{"compound": "C", "space_group": "Fd-3m", "system": "ε = +2.4% along [111], all other strain components zero", "method": "MS0", "calculated band gap [eV]": 4.98, "experiment": "unstrained C (diamond, Fd-3m): band gap 5.5 eV (300 K)"}
{"compound": "KAuO2", "space_group": "Cmcm", "method": "r²SCAN", "quadrupole coupling size (O) [MHz]": 8.92, "highest NQR line (O) [MHz]": 2.62}
{"compound": "CeRuB2 (100) surface", "space_group": "Pnma", "system": "terminated by Ru over 2 B", "method": "r²SCAN", "tensile surface stress averaged over directions [N/m]": 1.2}
{"compound": "MnFeS2", "space_group": "P-4m2", "method": "r2SCAN+rVV10", "bulk modulus [GPa]": 29}
{"compound": "Na3Ba3AsSb2", "system": "film, in (10-10) orientation,, thickness: approx. 7 Å, indexing: ordered cell, substitution: Sr for outermost Ba", "method": "PBEsol+D3", "ionization potential [eV]": 2.67}
{"compound": "Rb2Bi2(SeO3)3F2", "space_group": "Cm", "system": "point defect Sn_Bi, Wyckoff position 2a (0.71, 0, 0.18)", "method": "r2SCAN with HSE06 band edges", "transition level above valence band (+1/-1) [eV]": 2.52, "transition level below conduction band (+1/-1) [eV]": 2.01}
{"compound": "MgZn2O3", "space_group": "Cmc21", "system": "temperature: 300", "method": "r²SCAN", "lattice thermal conductivity in its best direction at 300 K by the Boltzmann equation in r2SCAN [W/(m K)]": 29.88, "mean lattice thermal conductivity with one isotope of each element at 300 K by the Boltzmann equation in r2SCAN [W/(m K)]": 27.82, "share of the heat-carrying phonons' scattering that is by four-phonon collisions at 300 K by the Boltzmann equation in r2SCAN [%]": 6.8, "free path beyond which half of the heat is carried at 300 K by the Boltzmann equation in r2SCAN [nm]": 132.6, "lattice thermal conductivity along a at 300 K by the Boltzmann equation in r2SCAN [W/(m K)]": 24.02, "lattice thermal conductivity along b at 300 K by the Boltzmann equation in r2SCAN [W/(m K)]": 24.64}
{"compound": "ZnV3O8", "space_group": "Iba2", "method": "r2SCAN+U and HSE06", "electronic permittivity": 4.35, "ionic permittivity": 8.03, "refractive index": 2.09, "birefringence": 0.008, "reflectance below the gap": 0.124, "electronic polarisability [Å³ per formula unit]": 18.6}
{"compound": "Cs2KPdF6", "space_group": "I4/mmm", "method": "r²SCAN", "elastic constant (C11) [GPa]": 61.5, "elastic constant (C12) [GPa]": 37.1, "elastic constant (C13) [GPa]": 17.9, "elastic constant (C33) [GPa]": 77.8, "elastic constant (C44) [GPa]": 12.6, "elastic constant (C66) [GPa]": 27.0}
{"compound": "La2Ag6Ga3", "space_group": "P-62m", "method": "r²SCAN", "permittivity at 633 nm (ε1)": -12, "permittivity at 633 nm (ε2)": 15}
{"compound": "C28H28N2O8", "space_group": "P-1", "method": "r2SCAN+rVV10 shifted to the HSE06 gap", "onset of direct absorption at 1 per μm [eV]": 3.88, "calculated onset above band gap [eV]": 0.09, "onset of direct absorption at 10 per μm [eV]": 3.96, "direct absorption at 589 nm [per μm]": 0.00, "efficiency of an ideal solar cell 0.5 μm thick by direct absorption [%]": 0.1}
{"compound": "LaNiRh2B", "space_group": "P4/mmm", "method": "r²SCAN", "states at the Fermi level per eV per atom of its element (La 5d)": 0.042, "states at the Fermi level per eV per atom of its element (La 4f)": 0.010, "states at the Fermi level per eV per atom of its element (Ni 3d)": 0.14, "states at the Fermi level per eV per atom of its element (Rh 4d)": 0.11, "states at the Fermi level per eV per atom of its element (B 2p)": 0.16}